First-principles data

Compound & Space group & Functional & Result \\
\hline
Ba$_3$La$_3$MgTe$_8$ & R-3m & r2SCAN+rVV10 & orbital-resolved DOS at E$_F$ for Ba 5d (eV⁻¹ per Ba atom) 0.46; orbital-resolved DOS at E$_F$ for La 5d (eV⁻¹ per La atom) 0.72; orbital-resolved DOS at E$_F$ for La 4f (eV⁻¹ per La atom) 0.056; orbital-resolved DOS at E$_F$ for Te 5s (eV⁻¹ per Te atom) 0.001; orbital-resolved DOS at E$_F$ for Te 5p (eV⁻¹ per Te atom) 0.023 \\
VNi$_9$Ga$_2$ & P4/mmm & r²SCAN & orbital-resolved DOS at E$_F$ for V 3d (eV⁻¹ per V atom) 0.25; orbital-resolved DOS at E$_F$ for Ni 3d (eV⁻¹ per Ni atom) 0.63; orbital-resolved DOS at E$_F$ for Ga 4s (eV⁻¹ per Ga atom) 0.027; orbital-resolved DOS at E$_F$ for Ga 4p (eV⁻¹ per Ga atom) 0.098 \\